First-principles data

Formula, Space group, Theory, Result
Na2Sr3PaS6, C2/m, r2SCAN+rVV10, spacing between the uppermost valence band and the next one of like spin 2.24 eV; energy separation between the spin-up and spin-down valence-band maxima 2.20 eV
ZnCoGe2O6, P21/c, r2SCAN+U, spacing between the uppermost valence band and the next one of like spin 0.01 eV
ZnReF6, R-3, r2SCAN, spacing between the uppermost valence band and the next one of like spin 0.01 eV
Ba4Ti2IrO10, Cmce, r2SCAN, spacing between the uppermost valence band and the next one of like spin 0.00 eV